Calculated properties

Within r²SCAN, GaAu$_{3}$La$_{3}$ (C2/m) is found to have a states at Fermi level with spin-orbit coupling of 0.84 per eV per atom. DyLaO$_{2}$Cl$_{2}$ (P2$_{1}$/m) was studied in r²SCAN+rVV10, where its density equals 6.23 g/cm³ and its energy above competing phases equals 15 meV/atom. Within HSE06, C4H14Cl2N2O6Zn (C2/c) is found to have a calculated band gap of 6.2 eV. TiTaAlN (P-6m2) was studied in r²SCAN, where its states at Fermi level with spin-orbit coupling equals 0.38 per eV per atom and its cohesive energy with spin-orbit coupling equals 6.17 eV/atom. CuPaBO5 (C2/c) was studied in r²SCAN, where its mean electron mass equals 8.30 m_e. Within r²SCAN, Zn$_{8}$Se$_{7}$S (F$\bar{4}$3m) is found to have a Frohlich coupling (hole) of 0.89 and a Frohlich coupling (electron) of 0.40. HoNiSi2 (Cmcm) was studied in r²SCAN, where its plasma frequency equals 4.73 eV, its rms Fermi velocity equals 6.44 ×10⁵ m/s, its resistivity times mean free path equals 15.0 ×10⁻¹⁶ Ω m², its lowest plasma frequency equals 3.84 eV, its highest plasma frequency equals 5.15 eV and its resistivity times mean free path along best axis equals 13.0 ×10⁻¹⁶ Ω m². Au2CdI4 (I-42m) (on the lattice of Ag2CdI4) was studied in PBEsol, where its lowest optical phonon at the zone centre (negative if imaginary) equals 18.25 cm⁻¹.